Computed values

tetragonal Mn$_5$Fe$_2$Ni$_7$ (space group P4/mmm); r2SCAN (remark: without LO-TO splitting); ω$_{max}$(Γ): 266 cm⁻¹
rhombohedral KLuO$_2$ (space group R$\bar{3}$m); HSE06 (remark: without LO-TO splitting); ω$_{max}$(Γ): 501 cm⁻¹